Simulation summary

According to r2SCAN meta-GGA, monoclinic ordered FeTe1.5Se0.5 [Pm] has a N(EF) including spin-orbit coupling of 0.31 per eV per atom. According to r2SCAN+rVV10, monoclinic CsAuBr4 [P2_1/c] has a calculated Eg (direct) of 1.71 eV and a calculated Eg (with SOC) of 1.56 eV. According to HSEsol, an isolated sheet of rhombohedral Na2ZrCl6 [R-3] (3-layer-thick film) has an E_vac − E_CBM of 4.00 eV. According to r2SCAN+rVV10, orthorhombic CsGdCdSe3 [Cmcm] has a critical temperature for antiferromagnetic order of 3.5 K, a magnetic ordering temperature in the mean-field approximation of 8.6 K, a θCW of -8.6 K, a bandwidth of the spin-wave dispersion of 0.63 meV and a max. magnon speed of 0.35 km/s. At the r2SCAN+D4 level, rhombohedral Tb2CBr2 [R-3m] shows an E_form of -1.55 eV/atom. According to r2SCAN + SOC, p-type carriers in rhombohedral AgSn2TeS3 [R-3m] (remark: The undoped crystal's own electrons and holes change the coefficient by 10 μV/K or more up to 10¹⁹ per cm³ at 300 K, up to 10²⁰ at 600 K and up to 10²¹ at 900 K, and the second set's often at heavier doping and lower temperature too. Those values, of which some even have their sign reversed, hang on the gap, and on giving electrons and holes the same relaxation time. r2SCAN usually makes a gap too narrow. HSE06 gives these bands a gap of 0.49 eV) has a thermoelectric power at 900 K and a carrier density of 1e+18 cm⁻³ of -52 μV/K, a thermoelectric power at 900 K and a carrier density of 1e+19 cm⁻³ of -45 μV/K, a thermoelectric power at 900 K and a carrier density of 1e+20 cm⁻³ of 23 μV/K and a thermoelectric power at 900 K and a carrier density of 1e+21 cm⁻³ of 107 μV/K. At the r2SCAN meta-GGA level, cubic Fe21Al2B6 [Fm-3m] shows a largest local moment of 3.05 μB, a magnetisation μ0M of 1.91 T, a modulus of the electron spin polarization P(EF) of 28 % and an energy of the lowest non-ferromagnetic order relative to the ferromagnetic state of 47 meV per magnetic atom. According to MACE-MPA-0 (machine-learned potential), triclinic ordered Mg2Hf0.5Ti0.5O4 [P-1] has an E_form of -3.03 eV/atom. At the r2SCAN meta-GGA level, orthorhombic Ta2NiP [Amm2] shows a cell volume per atom of 14.2 Å³/atom. According to HSE06 hybrid DFT, monoclinic Pd2P4SO11 [P2] has a cell volume per atom of 15.1 Å³/atom. At the r2SCAN+U+rVV10 level, orthorhombic TlFeI3 [Pnma] (remark: without LO-TO splitting) shows a highest phonon wavenumber at q = 0 (without LO–TO splitting) of 188 1/cm. At the r2SCAN meta-GGA level, the neutral V_Se defect in orthorhombic K4Sn3Se8 [Ccce] (selenium-rich environment) shows a formation enthalpy of 1.32 eV. At the r2SCAN+rVV10 level, monoclinic Cd3AsI3 [Pm] shows an effective hole mass parallel to b of 0.17 m_e, a hole effective mass along a direction 11° from [10−1] of 2.6 m_e and a hole effective mass along a direction 9° from [101] of 2.7 m_e. At the MACE-MPA-0 (machine-learned potential) level, tetragonal In6GaBi [P4/mmm] ((100) plane strained biaxially by -1.5%) shows a cell volume per atom of 27.1 Å³/atom. At the r2SCAN with HSE06 band edges level, Ga vacancy in SrGa2O4 [P21/c] (site 4e at 0.3 0.59 0.89, in the growth that favours it most) shows an E_form at the VBM (q = +3) of 0.32 eV, an E_form at the VBM (q = +2) of 1.76 eV, an E_form at the VBM (q = +1) of 3.30 eV, an E_form at the VBM (q = 0) of 5.23 eV, an E_form at the VBM (q = -1) of 7.20 eV and an E_form at the VBM (q = -2) of 10.04 eV. According to SevenNet-0 (machine-learned potential), the Rh_Ge defect in LiNbO3-type ZnGeO3 (1/8 substitution) has a substitution energy of 2.99 eV.